We ran HSE06+SOC on mobile electrons in TiCaTeO6 [P312] and found that its Seebeck coefficient at 900 K and a carrier concentration of 1e+18 cm⁻³ is -642 μV/K, its Seebeck coefficient at 900 K and a carrier concentration of 1e+19 cm⁻³ is -445 μV/K, its Seebeck coefficient at 900 K and a carrier concentration of 1e+20 cm⁻³ is -252 μV/K and its Seebeck coefficient at 900 K and a carrier concentration of 1e+21 cm⁻³ is -89 μV/K. When holes in YVO2(SeO3)2 [Aem2] is calculated with HSE06+SOC, the Seebeck coefficient at 900 K and a carrier concentration of 1e+18 cm⁻³ is 688 μV/K, the Seebeck coefficient at 900 K and a carrier concentration of 1e+19 cm⁻³ is 490 μV/K, the Seebeck coefficient at 900 K and a carrier concentration of 1e+20 cm⁻³ is 292 μV/K and the Seebeck coefficient at 900 K and a carrier concentration of 1e+21 cm⁻³ is 105 μV/K.